Simulation summary

LaNiTeO6 in C2 by r2SCAN+U → bulk over shear modulus 2.54, longitudinal sound speed 6.03 km/s, transverse sound speed 3.07 km/s, mean sound speed 3.44 km/s, Debye temperature 433 K, minimum lattice thermal conductivity 1.2 W/(m K)
InIr4Se8 in F-43m by r2SCAN (remark: metallic, and in good metals electrons carry most of the heat) → bulk over shear modulus 3.28, longitudinal sound speed 3.50 km/s, transverse sound speed 1.63 km/s, mean sound speed 1.83 km/s, Debye temperature 192 K, minimum lattice thermal conductivity 0.46 W/(m K)